Simulation summary

Within optB88-vdW, a sheet of PtSe2Br2 (C2/m) (1 layer) is found to have a surface electron affinity of 5.35 eV.

The (0 1 0) surface plane of C6H12Ga4O18P6 (P-1) (Ga termination above O, from the bulk band edges) was studied in HSE06, where its surface electron affinity equals 1.88 eV.

Within HISS+SOC, the (110) surface of LaInPo2 (Amm2) (9.7 Å film) is found to have a surface electron affinity of 3.12 eV.

The (0 0 1) surface plane of La2ZrS5 (Pnma) (3 S termination above S, Zr, La2S, La2S, Zr, S, 3 S and 2 S, from the bulk band edges) was studied in r2SCAN, where its surface electron affinity equals 4.50 eV.